Computed values

AgCuGa2Se4 [#121]; PBEsol; lowest zone-center optical phonon frequency (negative if imaginary) 46.66 1/cm
CoPtGe [#216]; optB86b-vdW; lowest zone-center optical phonon frequency (negative if imaginary) 196.4 1/cm
InPO4 [F-43m]; SevenNet-0 (machine-learned potential); lowest zone-center optical phonon frequency (negative if imaginary) -114.9 1/cm
ScBiO3 [#9], +3% isotropic strain within the (001) plane; r2SCAN; lowest zone-center optical phonon frequency (negative if imaginary) 50.22 1/cm